Computed values

formula, space group, method, remark, result, measured
Zr36TiAl17C18, P-6m2, r2SCAN, -, density 5.31 g cm⁻³; energy relative to competing phases 64 meV/atom; E_coh 6.38 eV atom⁻¹; DOS at the Fermi level 0.35 per eV per atom, -
PdPtSe2, Pmmm, vdW-DF-cx, -, density 8.86 g cm⁻³; energy relative to competing phases 101 meV/atom, -
amorphous Ge13Ga8Se52.1S26.9, -, a learned potential, -, density 3.619 g cm⁻³; number density of atoms 33.634 atoms/nm³; mean number of nearest neighbours per atom 2.449, -
InGa3Se6, P1, r2SCAN+rVV10, -, density 5.11 g cm⁻³; energy relative to competing phases 17 meV/atom; E_coh 3.47 eV atom⁻¹, -
TaSbO4, Pna2_1, r2SCAN, -, density 7.48 g cm⁻³; energy relative to competing phases -37 meV/atom; E_coh 6.03 eV atom⁻¹, "density = 7.583 g/cm³ (stibiotantalite, synthetic, calculated from X-ray cell)"
"Co-B-Ti glass (13 at.% B and 10 at.% Ti, balance Co)", -, r2SCAN, a learned potential made the glass, density 8.017 g cm⁻³; mean number of nearest neighbours 12.31; average bond length d_avg 2.479 Å; formation energy per atom -0.016 eV atom⁻¹, -
Er4I5, C2/m, r2SCAN+rVV10, -, density 7.24 g cm⁻³, -
"S-Te-Si glass (27 at.% Te and 20 at.% Si, balance S)", -, r2SCAN+rVV10, a learned potential made the glass, density 3.16 g cm⁻³, -